Hf1 Pt1 S8 Sn2 [No. 156] by LDA → electron effective mass m* 0.54 m_e
Cu1 La1 Se2 [No. 14], elements: metals by r2SCAN (remark: another defect is cheaper) → ΔE for the lowest-energy site swap of two unlike atoms 3.67 eV
Li2NpO4 [Imma] by r2SCAN shifted to the HSE06 gap → static index of refraction (electronic only) 1.96, ε_∞ 3.86, real part of the complex refractive index at 589 nm 2.01, long-wavelength birefringence 0.282, birefringence at 589 nm 0.316, Abbe no. 29
Ga3 Ru1 Sc3 Si2 [No. 189] by r2SCAN → absolute value of eQV_zz/h at the ruthenium nucleus 36.4 MHz, highest nuclear quadrupole resonance frequency of ruthenium 10.9 MHz, EFG V_zz (Ga) -9.70 ×10²¹ V/m², η of the EFG at Ga 0.39, absolute value of eQV_zz/h at the gallium nucleus 40.1 MHz, highest nuclear quadrupole resonance frequency of gallium 20.6 MHz
K4U3MoO12 [I4/mmm] by r2SCAN+U shifted to the HSE06 gap → calculated offset of the absorption onset above the band gap 0.40 eV, E_onset (direct absorption, α = 10/μm) 2.38 eV, linear absorption coefficient (direct transitions, 589 nm) 0.44 per μm, limiting efficiency of a 0.5-micrometre-thick solar cell based on the direct absorption spectrum 16.6 %
Co1 Cu2 O24 P6 Ti3 [No. 1] by r2SCAN+U → μ_Co 2.76 Bohr magnetons
stannous sulfide (001) [No. 63], terminated by a half-occupied layer of SnS over SnS, from the bulk band edges by r2SCAN+rVV10 → CBM depth below vacuum 4.38 eV [measured: SnS (Pnma): surface electron affinity 3.65 eV (single crystal, 300 K, XPS and IPES)]
C4H4KN3O5 [No. 14] by r2SCAN+rVV10 → distance to the convex hull 163 meV atom⁻¹, cohesive energy 4.90 eV/atom, crystal density 1.96 g cm⁻³
Ga1 Hf1 Ni1 [No. 107] by HSE06 → V/N 15.3 Å^3/atom
Gd5 O24 Y11 (001) [No. 1], terminated by GdO3 over Gd2YO3 and, on the other side, terminated by YO2 over Y2O2 by r2SCAN → average surface energy of the two slab faces 1.29 J/m2, energy of filled surface states above the top of the valence band 0.35 eV, bulk CBM minus lowest unoccupied surface-state energy 0.77 eV, azimuthally averaged mean surface stress (tensile > 0) 0.3 N/m
ScHf4N4 [I4/m], (001) surface, 4.5 Å film by HSE06 → calculated E_g 0.00 eV
Al1 Ba1 F6 [No. 225] by r2SCAN → distance to the convex hull 193 meV atom⁻¹, cohesive energy 4.74 eV/atom, crystal density 2.73 g cm⁻³
Ag1 K1 O1 [No. 139], substitutional carbon impurity at the oxygen site by r2SCAN with HSE06 band edges → zero-phonon line for hole capture in charge state 0 1.66 eV, Franck–Condon relaxation energy on hole trapping by the 0 charge state 0.36 eV, average phonon energy for hole capture in charge state 0 80 meV, classical hole capture barrier (q = 0) 1.17 eV, luminescence peak if a centre of charge 0 captures a hole radiatively 1.30 eV, PL band width W(300 K) for hole capture by the 0 state 0.42 eV
Cu2BeSnSe4 [I-4], N on Se's site by DD-RSH-CAM → transition level ε(0/−1) measured from the VBM 0.70 eV, transition level ε(0/−1) measured down from the CBM 0.83 eV
vertical MoSi2N4/MoSeS heterostructure of monolayers by HSE06 with r2SCAN's spin-orbit shift → calculated energy gap of MoSeS 1.94 eV, calculated energy gap of MoSi2N4 2.40 eV
Br9 K4 Pu2 [No. 165] by r2SCAN+U → magnetic moment per atom 0.73 μB/atom
Y2Mg2Ag [I4/mmm] by r2SCAN → d_NN(Mg–Mg) 3.06 Å, Y–Ag nearest-neighbor distance 3.11 Å
C3 N3 P2 Ti8 [No. 164] by r2SCAN → PDOS(E_F) of titanium 3d orbitals per eV per atom of Ti 0.48, PDOS(E_F) of carbon 2p orbitals per eV per atom of C 0.057, PDOS(E_F) of phosphorus 3p orbitals per eV per atom of P 0.13, PDOS(E_F) of nitrogen 2p orbitals per eV per atom of N 0.078
Al0.5N0.5 glass, substitutional gold impurity at the aluminum site by HSE06 (remark: this method missed its lab check in oxides; a learned potential made the glass) → standard deviation of the vertical +1 → 0 trap level above the valence band edge, taken over sites 0.32 eV, standard deviation of the vertical 0 → -1 trap level above the valence band edge, taken over sites 0.58 eV, standard deviation of the vertical -1 → 0 trap level above the valence band edge, taken over sites 0.32 eV, standard deviation of the vertical -1 → -2 trap level above the valence band edge, taken over sites 0.43 eV, standard deviation of the vertical -2 → -1 trap level above the valence band edge, taken over sites 0.23 eV
ordered Hf0.5Zr0.5O2 [No. 7], substitutional gallium impurity at the hafnium site next to a substitutional yttrium impurity at the hafnium site, modeled as an ordered alloy by r2SCAN (remark: the host may rearrange around Ga_Hf–Y_Hf(0)) → pairing energy for (Ga_Hf–Y_Hf)⁰ from Ga_Hf⁰ + Y_Hf⁰ (> 0 is attractive) 0.07 eV
In2GaSn [Fm-3m] by r2SCAN → small-sphere absorption in water over the 400–700 nm range 3.0 μm²/μm³, small-sphere absorption in water over the 700–1350 nm range 1.2 μm²/μm³
Ba1 Mg3 Sr2 [No. 123] by r2SCAN → R(450 nm) 57 %, R(550 nm) 57 %, R(633 nm) 52 %, R(650 nm) 51 %
stannic sulfite [No. 14], conduction electrons by r2SCAN + spin-orbit coupling → peak thermoelectric power factor per relaxation time at 600 K 25 ×10¹⁰ W/(m K² s), peak thermoelectric power factor per relaxation time at 900 K 41 ×10¹⁰ W/(m K² s)
B2 Cu3 Pt8 [No. 12] by r2SCAN → PDOS(E_F) of platinum 5d orbitals per eV per atom of Pt 0.41, PDOS(E_F) of copper 3d orbitals per eV per atom of Cu 0.20, PDOS(E_F) of boron 2p orbitals per eV per atom of B 0.13